Calculated properties

According to r2SCAN+rVV10, cubic Rb3NbTe4 (space group I-43m) has a unit cell volume of 665.8 Å³ and a number of atoms in the cell of 16.
At the HSE06 level, Cr3Si-type Mo3Sn shows a cell volume V of 130.4 Å³ and a number of formula units Z of 2.